formula  space group  case  functional  result
Na2Ga2SSe3  C2  -  DFT-HSE06  V/N 25.8 Å^3/atom
WSeTe  Pmmn  2D slab, 2 layers  DFT (LDA)  surface electron affinity 3.90 eV
PtTe  R-3m  -  r2SCAN+rVV10  plasma frequency 6.19 eV; vF,rms 8.70 ×10⁵ m/s; interconnect figure of merit ρλ 11.5 ×10⁻¹⁶ Ω m²; smallest principal plasma frequency 5.00 eV; maximum plasma energy ħω_p 6.71 eV; product of resistivity and electron mean free path along the most favourable axis 9.95 ×10⁻¹⁶ Ω m²
Ca2SnBi5  Cmmm  -  r2SCAN+rVV10  C44 15.9 GPa; C55 16.1 GPa; C66 17.8 GPa